Simulation summary

DFT (r2SCAN) predicts that Ti₃HfO₈ in Cmmm has a unit cell volume of 230.3 Å³ and a number of formula units Z of 2.
DFT-LDA gives CrTa₈ in I4/mmm a unit cell volume of 297.7 Å³ and a number of atoms in the cell of 18.
DFT (PBEsol) predicts that Nb₂TaZrN₄ in Pmm2 has a unit cell volume of 85.84 Å³ and a number of atoms in the cell of 8.
r2SCAN+rVV10 gives AgTe₂ in C2/m a unit cell volume (Z = 2) of 163.4 Å³ and a volume per atom of 27.23 Å³.
DFT (r2SCAN) predicts that Nd₂Li₂Si₃ in Cmcm has a unit cell volume (Z = 4) of 558.0 Å³.
DFT (r2SCAN) gives Ta₃S₄ in P6₃/m a unit cell volume of 269.3 Å³ and a number of atoms in the cell of 14.
MS1 gives Mg2NbN3 in C2/c a unit cell volume of 294.1 Å³ and a number of formula units Z of 4.
vdW-DF-cx gives MoIn₂S₂ in R3̄m a unit cell volume (hexagonal axes, Z = 6) of 624.9 Å³.